{"compound": "CeCdAsN", "space_group": "P4/nmm", "method": "r2SCAN with spin–orbit coupling", "valence spin splitting [meV]": 0.00, "valence spin splitting coefficient α [eV Å]": 0.00, "conduction spin splitting [meV]": 0.00, "conduction spin splitting coefficient α [eV Å]": 0.00}
{"compound": "CdBeBr4", "space_group": "P-42c, #112", "method": "r2SCAN with spin–orbit coupling", "valence spin splitting [meV]": 0.00, "valence spin splitting coefficient α [eV Å]": 0.06, "conduction spin splitting [meV]": 0.00}
{"compound": "HgB4O6F2", "space_group": "P-1, #2", "method": "r2SCAN with spin–orbit coupling", "valence spin splitting [meV]": 0.00, "valence spin splitting coefficient α [eV Å]": 0.00, "conduction spin splitting [meV]": 0.00, "conduction spin splitting coefficient α [eV Å]": 0.00}
{"compound": "RbNaPbCl6", "space_group": "P312, #149", "method": "r2SCAN with spin–orbit coupling", "valence spin splitting [meV]": 22, "conduction spin splitting [meV]": 0.00}
{"compound": "KTlPb2Br6", "space_group": "R3, #146", "method": "r2SCAN with spin–orbit coupling", "valence spin splitting [meV]": 31, "valence spin splitting coefficient α [eV Å]": 0.49, "conduction spin splitting [meV]": 180, "conduction spin splitting coefficient α [eV Å]": 1.4}
{"compound": "Cs2(OH)F", "space_group": "P2_1/m, #11", "method": "r2SCAN with spin–orbit coupling", "valence spin splitting [meV]": 0.00, "valence spin splitting coefficient α [eV Å]": 0.00, "conduction spin splitting [meV]": 0.00, "conduction spin splitting coefficient α [eV Å]": 0.00}
{"compound": "C4H7Al3FN2O12P3", "space_group": "P-1", "method": "r2SCAN with spin–orbit coupling", "valence spin splitting [meV]": 0.00, "valence spin splitting coefficient α [eV Å]": 0.00, "conduction spin splitting [meV]": 0.00, "conduction spin splitting coefficient α [eV Å]": 0.00}
{"compound": "MgCd2O3", "space_group": "Cc", "method": "r2SCAN with spin–orbit coupling", "valence spin splitting [meV]": 0.00, "valence spin splitting coefficient α [eV Å]": 0.05, "conduction spin splitting [meV]": 0.00}
{"compound": "Li5TaO5", "space_group": "C2/c, #15", "method": "r2SCAN with spin–orbit coupling", "valence spin splitting [meV]": 0.00, "valence spin splitting coefficient α [eV Å]": 0.00, "conduction spin splitting [meV]": 0.00, "conduction spin splitting coefficient α [eV Å]": 0.00}
{"compound": "Pb(PF6)Br", "space_group": "P1, #1", "method": "r2SCAN with spin–orbit coupling", "valence spin splitting [meV]": 200, "conduction spin splitting [meV]": 860}
{"compound": "BaCa2ZnS4", "space_group": "Cmcm, #63", "method": "r2SCAN with spin–orbit coupling", "valence spin splitting [meV]": 0.00, "valence spin splitting coefficient α [eV Å]": 0.00, "conduction spin splitting [meV]": 0.00, "conduction spin splitting coefficient α [eV Å]": 0.00}
{"compound": "Ru(NH3)4(HSO3)2", "space_group": "P2_1/c, #14", "method": "r2SCAN with spin–orbit coupling", "valence spin splitting [meV]": 0.00, "valence spin splitting coefficient α [eV Å]": 0.00, "conduction spin splitting [meV]": 0.00, "conduction spin splitting coefficient α [eV Å]": 0.00}